Calculated properties

* manganese disilicide (MnSi2) (space group P4/mmm, #123): PBEsol+DMFT γ 5.136 mJ/(mol K²)
* Eu3Al2P4 (space group C2/c, #15): r²SCAN energy above hull (E_hull) 0.0 meV atom⁻¹, E_coh per atom 4.23 eV per atom, N(EF) 0.07 per eV per atom, unenhanced Sommerfeld coefficient γ 1.44 mJ/(mol K²), density 4.97 g/cm³; vs experiment: Eu3Al2P4 (phase not stated): density 4.858 g/cm³ (single crystal, 200 K, X-ray density, X-ray diffraction)
* YCu4Si3 (space group P4/mmm, #123): r²SCAN energy above hull (E_hull) 38 meV atom⁻¹, E_coh per atom 4.59 eV per atom, N(EF) 0.29 per eV per atom, unenhanced Sommerfeld coefficient γ 5.52 mJ/(mol K²), density 5.96 g/cm³
* VCrCo (space group P4/nmm, #129): r²SCAN energy above hull (E_hull) 71 meV atom⁻¹, E_coh per atom 4.33 eV per atom, N(EF) 0.74 per eV per atom, unenhanced Sommerfeld coefficient γ 5.19 mJ/(mol K²), density 7.37 g/cm³
* Pb3SSe2 (space group P-3m1, #164): PET-OMAD-S (machine-learned potential) lowest q = 0 optical phonon frequency ν_opt (minus sign if imaginary) 44.22 cm⁻¹, average linear thermal expansion coefficient at 300 K 23.16 10⁻⁶/K, CTE perpendicular to c at 300 K 26.70 10⁻⁶/K, c-axis coefficient of thermal expansion (CTE) at 300 K 16.08 10⁻⁶/K, Grüneisen parameter at 300 K 2.304, CP(T = 300 K) 154.08 J/(mol K)
* TaCu5 (space group P4/mmm, #123): r²SCAN energy above hull (E_hull) 69 meV atom⁻¹, E_coh per atom 4.50 eV per atom, N(EF) 0.50 per eV per atom, unenhanced Sommerfeld coefficient γ 7.08 mJ/(mol K²), density 10.95 g/cm³, E_form (SOC) 0.069 eV per atom
* BaGa5Si3 (space group P2_1/m, #11): a learned potential, harmonic, at constant volume, without any electrons' part, on a structure that the potential relaxed and DFT didn't harmonic heat capacity at 298 K by a learned potential 203.4 J/(mol K)
* LiRhPtGa (space group F-43m, #216): r²SCAN energy above hull (E_hull) 0.0 meV atom⁻¹, E_coh per atom 4.62 eV per atom, N(EF) 0.27 per eV per atom, unenhanced Sommerfeld coefficient γ 2.52 mJ/(mol K²), density 11.94 g/cm³, E_form (SOC) -0.719 eV per atom
* Ti4MnAl3 (space group P4/mmm): r²SCAN energy above hull (E_hull) 72 meV atom⁻¹, E_coh per atom 4.43 eV per atom, N(EF) 0.76 per eV per atom, unenhanced Sommerfeld coefficient γ 14.40 mJ/(mol K²), density 4.42 g/cm³
* Ca4Ge5Si2 (space group P2/m, #10): r²SCAN energy above hull (E_hull) 67 meV atom⁻¹, E_coh per atom 3.87 eV per atom, N(EF) 0.37 per eV per atom, unenhanced Sommerfeld coefficient γ 9.6 mJ/(mol K²), density 3.92 g/cm³
* NiZr6Cl15 (space group Im-3m, #229): r²SCAN energy above hull (E_hull) 0.0 meV atom⁻¹, E_coh per atom 4.61 eV per atom, N(EF) 0.42 per eV per atom, unenhanced Sommerfeld coefficient γ 21.8 mJ/(mol K²), density 3.49 g/cm³
* P2Se (space group P21/m): r2SCAN+rVV10 heat capacity at 50 K and constant volume 16.8 J/(mol K), heat capacity at 100 K and constant volume 36.0 J/(mol K), heat capacity at 200 K and constant volume 57.3 J/(mol K), heat capacity at 298 K and constant volume 65.7 J/(mol K), heat capacity at 600 K and constant volume 72.3 J/(mol K), heat capacity at 1000 K and constant volume 73.8 J/(mol K)
* CoMn2Se4 (space group C2/m, #12): r²SCAN energy above hull (E_hull) 68 meV atom⁻¹, E_coh per atom 3.66 eV per atom, N(EF) 0.37 per eV per atom, unenhanced Sommerfeld coefficient γ 6.09 mJ/(mol K²), density 6.10 g/cm³
* VMoS2TeSe (space group Pm): PBEsol+DMFT γ 19.866 mJ/(mol K²)
* glassy LaScO3: r2SCAN+rVV10 (remark: a learned potential made the glass) S_vib at T = 300 K 2.68 k_B per atom, ZPE 57.8 meV atom⁻¹
* Pd2PtAu9 (space group P4/mmm, #123): r²SCAN energy above hull (E_hull) 16 meV atom⁻¹, E_coh per atom 3.77 eV per atom, N(EF) 0.33 per eV per atom, unenhanced Sommerfeld coefficient γ 9.4 mJ/(mol K²), density 17.89 g/cm³, E_form (SOC) -0.051 eV per atom